With r2SCAN meta-GGA, we obtain for Y8C3NS4 (R-3m, No. 166) an elastic constant (C11) of 223 GPa, an elastic constant (C12) of 62.3 GPa, an elastic constant (C13) of 62.4 GPa, an elastic constant (C33) of 216 GPa, an elastic constant (C44) of 89.9 GPa and an elastic constant (C14) of -14.0 GPa.
With r²SCAN with HSE06 band edges, we obtain for a film of α-FeSi2 on Si (100), with interfacial S (remark: this method failed its lab check) an electron barrier of 0.76 eV and a hole barrier of 0.36 eV.
Calculations on the gadolinium chloride Gd2Cl3 (C2/m, No. 12) (for T = 600 K) with r²SCAN+rVV10 yield a median free path (heat carriers) of 15 nm, a median speed (heat carriers) of 1.8 km/s and a median lifetime (heat carriers) of 8.1 ps.
Calculations on intermetallic ScHfCr4 (F222, No. 22) with r2SCAN meta-GGA yield a density of 6.96 g/cm³.
With r2SCAN meta-GGA, we obtain for intermetallic Pd4AgZn5 (P4/mmm, No. 123) a states at the Fermi level of 0.25 per eV per atom.
Calculations on CdTcO4I (C2/m) with r2SCAN meta-GGA yield a mean Bader charge (Cd) of 1.24 e, a mean Bader charge (Tc) of 2.62 e, a mean Bader charge (O) of -0.87 e and a mean Bader charge (I) of -0.40 e.
Calculations on C16H10CoN12 (C2/m) with r²SCAN+rVV10 yield an elastic constant (C44) of -1.1 GPa, an elastic constant (C55) of 10.6 GPa, an elastic constant (C66) of 0.5 GPa, an elastic constant (C15) of -9.5 GPa, an elastic constant (C25) of -4.9 GPa and an elastic constant (C35) of -1.4 GPa.
With r2SCAN meta-GGA, we obtain for the (100) surface of GdPt4In (F-43m) (ending in half a plane of Gd over 2 Pt) an outer atoms move out from slab middle (Gd) of -0.42 Å.
With HSE06 hybrid DFT, we obtain for the (10-11) surface of La2CuAl6Si4 (R-3m) (3.6 Å film) (remark: doubtful: it includes the strain energy of another functional's geometry) a surface energy of 1.15 J/m2.
Calculations on a neutral In vacancy (site 2 of 4) in In3Se2S2 (R3m) (28-atom cell) with GGA-PBEsol yield a density of states within about 0.4 eV of the Fermi level of 0.155 states/eV per atom.
With r2SCAN meta-GGA, we obtain for La5YIn6 (Immm) a mean Bader basin volume (La) of 26.3 Å³, a mean Bader basin volume (Y) of 19.1 Å³ and a mean Bader basin volume (In) of 35.2 Å³.
With r2SCAN meta-GGA, we obtain for the calcium aluminum silicide Ca2Al3Si4 (Cmc21, No. 36) a states at the Fermi level of 0.34 per eV per atom.
With HSE06 hybrid DFT, we obtain for ilmenite-type ZnGeO3 a calculated band gap of 4.41 eV.
Calculations on a film of cubic TlBr (100) on orthorhombic Si2N2O (110), fit 2 with r²SCAN+rVV10 with HSE06 band edges yield a valence offset (film less substrate) of 1.57 eV and a conduction offset (film less substrate) of -3.23 eV.
With BEEF-vdW, we obtain for Mn15Si26 (I-42d) a spin moment of Mn of 0.16 μB.
Calculations on L12 Pt3Sn (biaxial ε∥ = +1%, (001) plane) with rev-vdW-DF2 yield a density of states within about 0.2 eV of the Fermi level of 0.323 states/eV per atom, a mean Fermi velocity of 3.005 10⁵ m/s, an energy relative to the unstrained cell of 2.221 meV/atom and a mean in-plane stress, positive in tension of 2.048 GPa.
Calculations on a (01-11)-oriented surface of barium strontium niobium oxide Ba3SrNb2O9 (P-3m1, No. 164) (BaO termination above Ba, from the bulk band edges) with r2SCAN meta-GGA yield a surface electron affinity of 0.34 eV.
With r²SCAN+rVV10, we obtain for amorphous As37Ga23S40 (remark: a learned potential made the glass) a harmonic heat capacity (100 K) of 0.249 J/(g K), a harmonic heat capacity (150 K) of 0.323 J/(g K), a harmonic heat capacity (200 K) of 0.364 J/(g K), a harmonic heat capacity (250 K) of 0.388 J/(g K), a harmonic heat capacity (300 K) of 0.402 J/(g K) and a harmonic heat capacity (400 K) of 0.418 J/(g K).
With SCAN, we obtain for the tungsten molybdenum silicide WMo2Si6 (C222, No. 21) (remark: doubtful: it includes the strain energy of another functional's geometry) a formation energy of -0.35 eV/atom.
Calculations on intermetallic ZnPbBi2 (I-42d, No. 122) with GGA-PBEsol yield a lowest optical phonon at the zone centre (negative if imaginary) of 18.64 cm⁻¹.
Calculations on V5Mo4Cr2 (P-1) with r2SCAN meta-GGA yield a volume of 14.0 Å³/atom.
Calculations on Li2ZnGeO4 (Pmn21, No. 31) (for T = 300 K) with r2SCAN meta-GGA yield a lattice thermal conductivity (a) of 23 W/(m K), a lattice thermal conductivity (b) of 11 W/(m K) and a lattice thermal conductivity (c) of 18 W/(m K).
Calculations on C9H10N2O (P-1) with r²SCAN+rVV10 yield an energy above hull of 176 meV/atom, a cohesive energy of 4.92 eV/atom and a density of 1.45 g/cm³.
Calculations on intermetallic MgCu2Au6 (C2/m, No. 12) with r2SCAN meta-GGA yield a mean interband ε2 from 800 to 2500 nm of 39.
Calculations on the manganese titanium selenide Mn3TiSe6 (R3, No. 146) with r2SCAN meta-GGA yield a rms displacement at 298 K (Mn, c) of 0.108 Å, a rms displacement at 298 K (Mn, perpendicular to c) of 0.104 Å, a rms displacement at 298 K (Ti, c) of 0.114 Å, a rms displacement at 298 K (Ti, perpendicular to c) of 0.117 Å, a rms displacement at 298 K (Se, c) of 0.114 Å and a rms displacement at 298 K (Se, perpendicular to c) of 0.102 Å.
With HSE06 hybrid DFT, we obtain for Si2GeP4 (Imma) a calculated band gap of 0.00 eV.
With r²SCAN shifted to the HSE06 gap, we obtain for the magnesium zirconium oxide MgZrO3 (R-3, No. 148) a refractive index at 589 nm (across c) of 1.99 and a refractive index at 589 nm (along c) of 1.88.
Calculations on the magnesium aluminum chloride MgAl2Cl8 (C2/c, No. 15) with r²SCAN+rVV10 yield a rms displacement along one axis at 298 K (Mg) of 0.154 Å, a rms displacement along one axis at 298 K (Al) of 0.151 Å and a rms displacement along one axis at 298 K (Cl) of 0.171 Å.
Calculations on intermetallic BaYZn2 (P4/mmm, No. 123) with r2SCAN meta-GGA yield a plasma frequency of 4.08 eV, a rms Fermi velocity of 5.03 ×10⁵ m/s, a resistivity times mean free path of 15.4 ×10⁻¹⁶ Ω m², a lowest plasma frequency of 3.19 eV, a highest plasma frequency of 4.46 eV and a resistivity times mean free path along best axis of 12.8 ×10⁻¹⁶ Ω m².
With r²SCAN+rVV10, we obtain for Cu2MgSiTe4 (I-42m, No. 121) an elastic constant (C11) of 75.0 GPa, an elastic constant (C12) of 46.9 GPa, an elastic constant (C13) of 45.0 GPa, an elastic constant (C33) of 71.1 GPa, an elastic constant (C44) of 30.5 GPa and an elastic constant (C66) of 31.4 GPa.
Calculations on SiSeS (Ima2, No. 46) with HSE06 hybrid DFT yield a calculated least direct gap of 3.48 eV and a calculated band gap with spin-orbit coupling of 3.20 eV.
With r²SCAN with HSE06 band edges, we obtain for N substituting for O in wurtzite BeO (optimal growth conditions for forming the defect) a formation energy with Fermi level at valence band top (charge +3) of 0.26 eV, a formation energy with Fermi level at valence band top (charge +1) of 1.21 eV, a formation energy with Fermi level at valence band top (charge 0) of 2.64 eV and a formation energy with Fermi level at valence band top (charge -1) of 5.47 eV.